formula & symmetry & functional & remark & result \\
\hline
Gd$_{2}$RhAu & Amm2 & r2SCAN & - & average QTAIM charge of Gd 1.49 e; average QTAIM charge of Rh -1.47 e; average QTAIM charge of Au -1.51 e \\
cubic CdSe(110) covered by bcc Mo(110) & - & r2SCAN+rVV10 & this method failed a lab check: work of separation & work per unit area to separate the interface into two free surfaces 1.94 J/m^2 \\
Sc$_{4}$RuIr$_{2}$ & R$\bar{3}$m & r2SCAN & - & worst-axis resistivity scaling figure of merit ρ$_{0}$ × λ 24.1 ×10⁻¹⁶ Ω m² \\
La$_{2}$Pt$_{5}$Ge & Cm & r2SCAN & - & perceptual lightness L* 77; colour parameter a* 1; b* value 4; C* value in CIELAB color space 4 \\